DFT results

AuLiC2 (#187) by PBEsol => cell volume (4 atoms) 63.22 Å³
NpN (#186) by LDA => cell volume 68.64 Å³, number of atoms in the cell 4
Mo2WSe2Te4 (#156) by vdW-DF-cx => cell volume 218.8 Å³, number of formula units Z 1, volume per atom 24.31 Å³
NbTaN2 (#187) by PBEsol => cell volume 41.78 Å³, number of atoms in the cell 4, volume per atom 10.44 Å³
PbGeAs2 (#160) by PBE+D3(BJ) => cell volume (hexagonal axes) 360.0 Å³, number of atoms in the cell 12
SnGaAuSe4 (#82) by HSE06 => cell volume 377.0 Å³, number of formula units Z 2
B4As3P (P-4m2) by HSE06 => cell volume 104.4 Å³, number of formula units Z 1
SnPd3Mg3 (#65) by r2SCAN => cell volume (Z = 4) 507.6 Å³
wurtzite HgSe by PET-OMAD-S (machine-learned potential) => cell volume 115.3 Å³, number of formula units Z 2
V6C5 (P3112) by r2SCAN => cell volume 320.1 Å³, number of atoms in the cell 33
TlHF2 (C2/m) by PBEsol => cell volume (8 atoms) 152.9 Å³, volume per atom 19.12 Å³
InAlPAs (Pmm2) by PET-MAD-S 1.6 (machine-learned potential) => cell volume 96.87 Å³, number of atoms in the cell 4, volume per atom 24.22 Å³
PdY (#63) by r2SCAN => cell volume 178.4 Å³, number of formula units Z 4
beta-KrF2 by vdW-DF3-opt2 => cell volume 118.7 Å³, number of atoms in the cell 6, volume per atom 19.79 Å³
TiZrTe2 (#187) by r²SCAN+rVV10 => cell volume 90.04 Å³, number of formula units Z 1
In4P2AsSb (#160) by PBEsol => cell volume (hexagonal axes) 678.4 Å³, number of formula units Z 3, volume per atom 28.27 Å³
Au2RbCsSe2 (#38) by r2SCAN => cell volume 420.7 Å³, number of atoms in the cell 12, volume per atom 35.06 Å³
BiTeI (#166) by r²SCAN+rVV10 => cell volume (hexagonal axes) 699.1 Å³, number of formula units Z 6
AlZnMg6SbTe7 (#6) by r²SCAN+rVV10 => cell volume 514.2 Å³, number of formula units Z 1
B2 ZnY (#221) by LDA => cell volume 41.70 Å³, number of atoms in the cell 2
wolframite-type TaScO4 by r2SCAN => cell volume (12 atoms) 139.7 Å³
1T-ZrS2 (P-3m1) by r²SCAN+rVV10 => cell volume 68.52 Å³, number of formula units Z 1, volume per atom 22.84 Å³
ZnCdO2 (#156) by SevenNet-0 (machine-learned potential) => cell volume (4 atoms) 58.44 Å³
rock-salt TiN (Fm-3m) by r²SCAN0 => cell volume (Z = 4) 74.32 Å³